crystal & space group & functional & result \\
\hline
orthorhombic Ca3Y & Cmmm & WC & unit cell volume (8 atoms) 290.4 Å³; volume per atom 36.31 Å³ \\
argyrodite Ag8GeS6 & - & r2SCAN+D3 & unit cell volume 1173 Å³; number of atoms in the cell 60 \\
rocksalt SrS & Fm-3m & r2SCAN & unit cell volume (8 atoms) 221.1 Å³ \\
YSnPBr & R3m & rVV10 & unit cell volume (hexagonal axes) 346.5 Å³; number of formula units Z 3 \\
AlGaNb2O8 & Cm & PBEsol & unit cell volume 289.8 Å³; number of formula units Z 2; volume per atom 12.07 Å³ \\
trigonal GeSiCSn & P3m1 & r2SCAN & unit cell volume (8 atoms) 148.3 Å³ \\
rutile HfO2 & P42/mnm & r2SCAN & cell volume (6 atoms) 74.38 Å³ \\
trigonal AlSiO3 & P-31m & PBEsol & cell volume (Z = 2) 108.3 Å³ \\